DFT results

ordered ZnS0.5Se0.5 (I-42d)
functional: GGA-PBEsol
formation energy: -0.7 eV per atom

PtVO4 (I4_1md)
functional: r2SCAN+U
formation energy: -1.6 eV per atom